Calculations on hexagonal RhSrP (P6̄m2) with r2SCAN yield a cell volume of 64.45 Å³ and a number of atoms in the cell of 3. Calculations on CsLuO2 (R-3m) with r2SCAN+rVV10 yield a cell volume (hexagonal axes, Z = 3) of 208.9 Å³. With PBE+U, we obtain for monoclinic Mn₃AgO₂F₆ (P2₁/c) a cell volume (Z = 2) of 313.7 Å³. With PBE+D3(BJ), we obtain for SnSSe (P63mc) a cell volume (Z = 2) of 143.5 Å³ and a volume per atom of 23.92 Å³.